Computed values

wurtzite CdSe in P63mc, at 3 GPa by GGA-PBEsol => softest optical mode frequency at q = 0 (negative if unstable) 23.64 cm-1, average lattice thermal conductivity at 300 K 3.957 W/(m·K), lattice contribution to the thermal conductivity normal to the c axis at 300 K 3.711 W/(m·K), lattice thermal conductivity in the c direction at 300 K 4.449 W/(m·K), κl,avg (300 K, no isotope scattering) 4.031 W/(m·K) [measured: CdSe (hexagonal, P63mc) at ambient pressure: thermal conductivity = 6.9 W/(m K) (single crystal, along c); CdSe (hexagonal, point group 6mm, P63mc) at ambient pressure: thermal conductivity = 6.2 W/(m K) (single crystal, in the basal plane, 293 K); CdSe (wurtzite, P63mc) at ambient pressure: thermal conductivity = 6.2 W/(m K) (single crystal)]
YNiH3 in Cmcm, no. 63 by r²SCAN => enthalpy of formation -0.57 eV per atom